Simulation summary

r²SCAN gives cubic scandium carbonate (Sc2(CO3)3) (#199) a field gradient Vzz (Sc) of 4.17 ×10²¹ V/m², a field gradient's asymmetry (Sc) of 0.00, a quadrupole coupling size (Sc) of 22.2 MHz, a highest NQR line (Sc) of 4.75 MHz, a field gradient Vzz (C) of 2.72 ×10²¹ V/m² and a field gradient's asymmetry (C) of 0.52. r²SCAN gives tetragonal copper iron selenide Cu4FeSe4 (#121) a field gradient Vzz (Fe) of 0.12 ×10²¹ V/m², a field gradient's asymmetry (Fe) of 0.00, a field gradient Vzz (Se) of 5.95 ×10²¹ V/m² and a field gradient's asymmetry (Se) of 0.00.